PET-OMAD-S (machine-learned potential) gives rhombohedral B₂AsSb (#160) a volume of the conventional unit cell (hexagonal axes) of 188.5 Å³ and a number of atoms in the cell of 12.

r2SCAN gives rhombohedral La₄CuAg₂In (#166) a unit cell volume (hexagonal axes) of 662.1 Å³, a number of atoms in the cell of 24 and a volume per atom of 27.59 Å³.

rVV10 gives CrSiTe3 (R-3) a conventional cell volume (hexagonal axes, 30 atoms) of 852.6 Å³.

optB88-vdW predicts that trigonal SrRuIrSe₆ (#149) has a unit cell volume of 221.3 Å³, a number of atoms in the cell of 9 and a volume per atom of 24.59 Å³.

PBE gives Cs2SnPbCl3Br3 (Pm) a volume of the unit cell (Z = 1) of 384.9 Å³.

HISS gives orthorhombic BaSrZn₄In₂Ga₂ (#38) a unit cell volume of 465.4 Å³ and a number of formula units Z of 2.

PET-OMat-S (machine-learned potential) gives cubic Sn₄As₃P (#221) a cell volume of 190.4 Å³, a number of formula units Z of 1 and a volume per atom of 23.80 Å³.

r2SCAN+rVV10 predicts that Ca7N (R-3) has a unit cell volume (hexagonal axes) of 829.4 Å³, a number of formula units Z of 3 and a volume per atom of 34.56 Å³.

r2SCAN gives Sc2Pd2Pb (P4/mbm) a volume of the unit cell of 194.7 Å³ and a number of atoms in the cell of 10.

rev-vdW-DF2 gives Ge2Bi3SbTe8 (Pm) a cell volume (14 atoms) of 450.9 Å³ and a volume per atom of 32.21 Å³.

PBE predicts that monoclinic Ag₄CuInSn₂ (#6) has a volume of the conventional unit cell (Z = 1) of 161.1 Å³.

r2SCAN predicts that orthorhombic MnFe₂Si₃ (#65) has a cell volume of 158.5 Å³, a number of formula units Z of 2 and a volume per atom of 13.21 Å³.

SevenNet-l3i5 (machine-learned potential) gives tetragonal V₂AlO₄ (#141) a cell volume V of 296.8 Å³ and a number of atoms in the cell of 28.

r2SCAN+rVV10 predicts that monoclinic Hg₂CdGeF₆ (#12) has a unit-cell volume of 331.0 Å³, a number of atoms in the cell of 20 and a volume per atom of 16.55 Å³.

r2SCAN gives monoclinic Ru₂PdNiSiGe₃ (#8) a unit-cell volume of 462.2 Å³ and a number of formula units Z of 4.

PET-OMat-S (machine-learned potential) predicts that rhombohedral ZrNb₄VN₆ (#146) has a unit cell volume (hexagonal axes, 36 atoms) of 387.3 Å³.

r2SCAN gives monoclinic V₂CoNi₃ (#5) a cell volume of 133.1 Å³, a number of formula units Z of 2 and a volume per atom of 11.09 Å³.

r2SCAN gives hexagonal Ag₂Cu (#194) a conventional cell volume of 92.97 Å³, a number of atoms in the cell of 6 and a volume per atom of 15.50 Å³.

TM predicts that AgZn2Al (I-4m2) has a unit cell volume (8 atoms) of 120.6 Å³.

r2SCAN+rVV10 predicts that K4Tb3TmSe8 (R-3m) has a conventional cell volume (hexagonal axes, 48 atoms) of 1363 Å³.

HSE06 gives tetragonal Rb₂PdH₂ (#139) a unit-cell volume of 242.9 Å³, a number of formula units Z of 2 and a volume per atom of 24.29 Å³.

r2SCAN gives tetragonal Zr₂Ni₂GaSb (#122) a unit cell volume (24 atoms) of 432.1 Å³.

GFN1-xTB (tight binding) predicts that rhombohedral SnGe₂C₅ (#160) has a cell volume V (hexagonal axes, Z = 3) of 269.6 Å³ and a volume per atom of 11.23 Å³.

r2SCAN predicts that monoclinic KB₂PO₆ (#9) has a unit cell volume of 426.8 Å³ and a number of atoms in the cell of 40.